First-principles data

formula, space group, functional, result
wurtzite lithium fluoride, -, PBE, cell volume V 42.78 Å³; number of formula units Z 2; volume per atom 10.70 Å³
Ti2Ru3Ni, R-3m, PET-OMat-S (machine-learned potential), "unit-cell volume (hexagonal axes, Z = 3) 263.6 Å³"
CePd3Al6, P6/mmm, PBE, conventional cell volume (Z = 1) 173.9 Å³
ordered W0.5Mo0.5S2, P-6m2, PBE+D3(BJ), unit cell volume 104.0 Å³; number of atoms in the cell 6
VTi3Sr4N8, P4mm, r2SCAN, unit cell volume 229.1 Å³; number of formula units Z 1
Mo5Nb2Ti, I4/mmm, HSE06, volume of the unit cell 254.0 Å³; number of formula units Z 2
LiSeO3F, C2/m, SevenNet-l3i5+D3(BJ) (machine-learned potential), conventional cell volume 332.5 Å³; number of atoms in the cell 24
AgGa6Br6Cl5, P1, rev-vdW-DF2, cell volume V 526.0 Å³; number of formula units Z 1
TaRu, Cmcm, PBEsol, volume of the unit cell (8 atoms) 126.7 Å³; volume per atom 15.84 Å³
Al2YCu3O6, C2/m, HSE06, unit cell volume (24 atoms) 277.4 Å³
WAs, P63mc, PET-MAD-S 1.6 (machine-learned potential), unit cell volume (4 atoms) 68.98 Å³
Bi2CoGd6, P-62m, r2SCAN, conventional cell volume 257.2 Å³; number of formula units Z 1